{"formula": "orthorhombic Li2PbO2", "sg": "Imm2", "xc": "HSE06+D3", "cell volume V (10 atoms) [Å³]": 113.3}
{"formula": "rock-salt PbSe", "sg": "Fm-3m", "xc": "PET-MAD-S 1.6 (machine-learned potential)", "volume of the unit cell [Å³]": 236.7, "number of formula units Z": 4}
{"formula": "rhombohedral Mn12Ge5", "sg": "R32", "xc": "r²SCAN", "unit cell volume (hexagonal axes) [Å³]": 763.5, "number of atoms in the cell": 51}
{"formula": "NaBe2Ge3P7", "sg": "Pmmn", "xc": "r²SCAN", "cell volume V (Z = 2) [Å³]": 501.0}
{"formula": "orthorhombic C20H18S2", "sg": "Cmc21", "xc": "r2SCAN+rVV10", "unit cell volume (160 atoms) [Å³]": 1576, "volume per atom [Å³]": 9.850}
{"formula": "CoAgSnGe2", "sg": "P1", "xc": "r²SCAN", "unit-cell volume [Å³]": 1615, "number of atoms in the cell": 80}
{"formula": "orthorhombic NiAg2", "sg": "Immm", "xc": "PET-OMat-S (machine-learned potential)", "unit-cell volume (6 atoms) [Å³]": 91.94}
{"formula": "cubic barium hexafluorosilicate (BaSiF6)", "sg": "Fm-3m", "xc": "PBEsol", "conventional cell volume (32 atoms) [Å³]": 620.6}
{"formula": "rhombohedral Au3InSnBi", "sg": "R3", "xc": "PBEsol", "unit cell volume (hexagonal axes, Z = 3) [Å³]": 409.6}
{"formula": "cubic RbK3PbGe3", "sg": "P-43n", "xc": "r²SCAN", "volume of the unit cell (Z = 8) [Å³]": 2291}
{"formula": "La2RhCu3As4", "sg": "P-4m2", "xc": "r²SCAN", "cell volume [Å³]": 184.5, "number of formula units Z": 1}
{"formula": "tetragonal Ta2NbMo13", "sg": "P4/mmm", "xc": "PBEsol", "cell volume [Å³]": 250.8, "number of atoms in the cell": 16}
{"formula": "orthorhombic Ti2HfN3", "sg": "Immm", "xc": "PBEsol", "volume of the conventional unit cell (12 atoms) [Å³]": 121.0}
{"formula": "monoclinic Mg2PbSnS4", "sg": "P2/m", "xc": "PBEsol", "unit-cell volume [Å³]": 169.3, "number of atoms in the cell": 8}
{"formula": "corundum-type indium oxide", "xc": "RPBE", "volume of the conventional unit cell (hexagonal axes) [Å³]": 416.3, "number of formula units Z": 6, "volume per atom [Å³]": 13.88}
{"formula": "LiSc2TaO6", "sg": "P21/c", "xc": "r²SCAN", "unit cell volume [Å³]": 220.2, "number of formula units Z": 2, "volume per atom [Å³]": 11.01}
{"formula": "cubic Ca3Be3Te2O12", "sg": "Ia-3d", "xc": "r²SCAN", "cell volume V (160 atoms) [Å³]": 1698, "volume per atom [Å³]": 10.61}
{"formula": "orthorhombic BiCuZrS4", "sg": "Imma", "xc": "r²SCAN", "cell volume V [Å³]": 625.0, "number of atoms in the cell": 28, "volume per atom [Å³]": 22.32}
{"formula": "monoclinic TiPtS2Se2", "sg": "C2/m", "xc": "rVV10", "unit cell volume (Z = 2) [Å³]": 257.4}
{"formula": "Cs2GaH4Cl", "sg": "P4/mmm", "xc": "PBEsol+D3", "cell volume V [Å³]": 199.9, "number of atoms in the cell": 8, "volume per atom [Å³]": 24.99}
{"formula": "ScV2Ga4", "sg": "I4/mmm", "xc": "r2SCAN+SOC", "unit cell volume (14 atoms) [Å³]": 214.2}
{"formula": "V5Pd", "sg": "Cmmm", "xc": "vdW-DF", "unit cell volume [Å³]": 170.6, "number of formula units Z": 2}
{"formula": "KTaWO6", "sg": "P3", "xc": "r2SCANh", "unit cell volume (9 atoms) [Å³]": 140.2}
{"formula": "ZrS", "sg": "Cmcm", "xc": "PBEsol", "volume of the unit cell (8 atoms) [Å³]": 136.8}